Calculated properties

We ran BEEF-vdW on ZrVCu (Imma, orthorhombic) (on the lattice of ZrVIr) and found that its density of states within about 0.2 eV of the Fermi level is 1.529 states/eV per atom, its spin polarisation near the Fermi level is -4.52 % and its largest spin moment on one atom is 0.466 μB.

When Y2FeMoCSi2 (Cm, monoclinic) is calculated with MN15-L, the density of states within about 0.2 eV of the Fermi level is 0.597 states/eV per atom.

We ran DFT-HSE06 on SrPtAgGe2 (I-4m2) and found that its density of states within about 0.2 eV of the Fermi level is 0.383 states/eV per atom, its shear modulus (Hill average) is 36.23 GPa, its Young's modulus (Hill average) is 95.01 GPa, its elastic constant C11 is 143.9 GPa, its elastic constant C12 is 38.65 GPa and its elastic constant C13 is 65.30 GPa.

We ran DFT-PBEsol on VMo4Sn (Cmmm, orthorhombic) and found that its density of states within about 0.2 eV of the Fermi level is 1.010 states/eV per atom.

When WCu3Al4 (Cmmm, orthorhombic) is calculated with r2SCAN+SOC, the density of states within about 0.2 eV of the Fermi level is 0.305 states/eV per atom.

When Ba3C (Cmme) is calculated with DFT-HSE06, the density of states within about 0.2 eV of the Fermi level is 1.136 states/eV per atom.

When Hf4Fe3Ir (P4/mmm, tetragonal) is calculated with TASK, the density of states within about 0.2 eV of the Fermi level is 0.613 states/eV per atom and the largest spin moment on one atom is 2.238 μB.

When a two-dimensional crystal of TiTe (P4/nmm, tetragonal) (3 layers) is calculated with DFT-r2SCAN, the density of states within about 0.2 eV of the Fermi level is 0.706 states/eV per atom.